Ga4Te3Se (Pm), +3% shear strain between [100] and [010] by r2SCAN+D3(BJ) -> lowest ω_opt(Γ) (< 0 if imaginary) 49.32 cm-1
BaGe2O5 (Cmce) by DFT-r2SCAN -> calculated density 6.13 g/cc, energy relative to the most stable decomposition products 29 meV/atom, crystal binding energy relative to isolated atoms 5.24 eV per atom
Fe3Ir4Ni (#139) by DFT-r2SCAN -> bare plasma frequency ω_pl 4.00 eV, Fermi velocity v_F (rms) 3.85 ×10⁵ m/s, figure of merit ρ_0λ 13.2 ×10⁻¹⁶ Ω m², lowest plasma frequency ω_p 3.68 eV, ħω_p (max) 4.16 eV, resistivity–mean free path product along the best axis 12.2 ×10⁻¹⁶ Ω m²
Li2MoOF5 (Cm) by DFT-HSE06 (remark: doubtful) -> computed max. energy gap near E_F 3.345 eV
AlSiCN (P3m1) by PBEsol+D3(BJ) -> computed VBM–CBM gap 3.26 eV
AgZn(SO4)2 (C2/m) by DFT-r2SCAN -> calculated density 4.13 g/cc
Cl6IrLi2 (#148) by r2SCAN+rVV10 -> elastic constant C15 1.7 GPa
C10H6Al2F4N4 (#12) by rVV10 -> V/N 11.7 Å³/atom
SiWZr (#46) by DFT-PBEsol -> V/N 16.3 Å³/atom
GaO (Imm2), (010) surface, ending in Ga over 2 O by DFT-r2SCAN -> specific surface energy 1.32 J/m2
CaK2Se4Th (#10) by r2SCAN+rVV10 -> V/N 30.2 Å³/atom
ZnGeMoO6 (P-421m) by DFT-HSE06 -> magnetic moment per atom 0.00 Bohr magnetons per atom
BaCuGe2Ni (#119) by DFT-r2SCAN -> L* 72, CIE a* 9, CIELAB yellow-blue coordinate b* 4, CIE 1976 a,b chroma 10
Al2BaSe6Si (#1), +2.4% (010) biaxial strain by DFT-HSE06 -> lowest ω_opt(Γ) (< 0 if imaginary) 36.49 cm-1
AlNb3Ta2 (#65) by DFT-r2SCAN -> formation enthalpy -0.11 eV per atom
KTaO3(100)/SrZnF4(001) by r2SCAN+rVV10 -> work per unit area to separate the interface into two free surfaces 0.692 J/m2, shortest distance across the interface 2.52 Å, interfacial dipole -1.61 eV
Ga5Ti4Zn (#83) by DFT-r2SCAN -> number of electrons in occupied 4p states per Ga atom 2.3, band center ε_4p − E_F of occupied Ga states -3.45 eV
Ag4CdGe2S7 (#9) by DFT-r2SCAN (remark: signs depend on the cell's orientation) -> piezoelectric tensor component e31 0.16 C/m2, piezoelectric tensor component e32 -0.21 C/m2, piezoelectric tensor component e33 -0.18 C/m2, piezoelectric tensor component e35 0.24 C/m2
Al2Cr3Mn (#123) by DFT-r2SCAN -> largest atom-resolved magnetic moment 2.97 μ_B, J_s 0.84 T, magnitude of the spin polarization at the Fermi level 45 %
In3La3Pd2 (#12) by DFT-r2SCAN -> optical reflectivity R at 450 nm 47 %, optical reflectivity R at 550 nm 57 %, optical reflectivity R at 633 nm 59 %, optical reflectivity R at 650 nm 59 %
NiPt4 (#87) by DFT-r2SCAN -> DOS at E_F with SOC 1.38 per eV per atom, E_coh (SOC) 5.07 eV per atom
(11-20)-oriented GaZr2 surface (#194), film 9.6 angstroms in thickness by r2SCAN+rVV10 -> specific surface energy 1.91 J/m2
glassy ZrHfAlSiON (13.9 at.% Zr, 8.9 at.% Hf, 8.5 at.% Al, 7.3 at.% Si, 38.7 at.% O and 22.7 at.% N) by r2SCAN with HSE06's shift (remark: a learned potential made the glass) -> computed optical band gap (Tauc) 3.781 eV, RI at 633 nm 2.173
BiMnO3 (#14) by r2SCAN+U -> V/N 12.3 Å³/atom
Ta5Ru (Cmmm), +4.5% uniaxial strain along [100] by PET-OMat-S (machine-learned potential) -> lowest ω_opt(Γ) (< 0 if imaginary) 98.13 cm-1
InO20Ru4Sr10 (#87) by DFT-r2SCAN -> minimum Ru–O interatomic distance 1.90 Å, minimum In–O interatomic distance 2.09 Å, minimum Sr–O interatomic distance 2.37 Å
HN2P (#19) by r2SCAN shifted to the HSE06 gap -> threshold energy for direct absorption of 1 per micrometer 6.35 eV, computed absorption onset relative to the band gap 0.08 eV, threshold energy for direct absorption of 10 per micrometer 7.21 eV, direct contribution to the absorption coefficient at 589 nm 0.00 per μm, η_max of an ideal 0.5 μm thick solar cell (direct transitions only) 0.0 %
CaS4Sc2Y (#10) by DFT-r2SCAN -> EFG tensor eigenvalue V_zz for Ca -0.27 ×10²¹ V/m², quadrupole asymmetry parameter for calcium 0.60, unsigned quadrupole coupling constant (QCC) of Ca 0.264 MHz, frequency of the uppermost Ca NQR line 0.054 MHz, EFG tensor eigenvalue V_zz for Y -0.48 ×10²¹ V/m², quadrupole asymmetry parameter for yttrium 0.07
Mg2C (Fm-3m) by DFT-r2SCAN -> Pugh's ratio B/G 1.11, longitudinal wave speed c_L 9.26 km/s, transverse wave speed c_T 5.93 km/s, average speed of sound 6.51 km/s, Debye temperature θ_D 818 K, κ_ph,min 2.1 W/m·K
AgBaCa (#25) by DFT-r2SCAN -> J_s 0.010 T, spin polarisation at the Fermi level 3 %
amorphous SiO2/predominantly crystalline HfO2 with an oxide layer of 75% beryllium and 25% gallium by DFT-r2SCAN (remark: a learned potential made the glass) -> Vth change 0.144 V, increase in total thickness (Δd) 1.366 Å, per-cation energy referenced to the corresponding crystalline oxide 0.456 eV
MoCr4Pt (F-43m) by DFT-r2SCAN (remark: The state that began with all its spins parallel has lost its moments, and lies 5.5 meV per spin above this order in r2SCAN, which is far less than parallel spins do in the model. So its spins don't follow the model, and none of these values can be relied on) -> mean Cr spin moment together with the spin it induces in its surroundings 0.77 μ_B